According to r²SCAN+rVV10, RbLaSnS4 in P2_1/m has a mh* (∥ b) of 0.31 m₀, a hole effective mass mh* at 2° from [100] of 3.9 m₀ and a hole effective mass at 2 degrees from the direction perpendicular to the ab plane of 12 m₀.
According to r²SCAN+U, Cr4OF11 in P-1 has a mh* (3° from b) of 50 m₀.
According to r²SCAN+rVV10, C9H14Cl6N2O4 in P2_1 has a hole effective mass mh* at 3° from [100] of 5.1 m₀ and a hole effective mass at 3 degrees from the direction perpendicular to the ab plane of 22 m₀.
At the r²SCAN+rVV10 level, AgB2PO6 in C2/c shows a mh* (5° from c) of 2.3 m₀, a mh* (∥ b) of 11 m₀ and a hole effective mass at 5° from the a* axis of 28 m₀.